| compound | space group | theory | result |
|---|---|---|---|
| CsNpTiS4 | P-1 | r2SCAN+rVV10 | hole effective mass along the b axis 4.6 m_e |
| PaSn₂Br₈ | C2/m, monoclinic | r2SCAN+rVV10 | Pa spin moment magnitude (with SOC) 0.89 μB; total spin magnetic moment with spin-orbit coupling 0.94 μB per formula unit |